Simulation summary

We ran r²SCAN on wadeite-type TiK2Si3O9 and found that its static dielectric constant is 10.
We ran r2SCAN+D3(BJ) on YScInGaN4 (Pm) and found that its static dielectric constant is 12.
We ran r²SCAN on YScV2O8 (I-4m2) and found that its static dielectric constant is 16.
We ran r²SCAN on Al2Ge2O7 (C2/c) and found that its static dielectric constant is 7.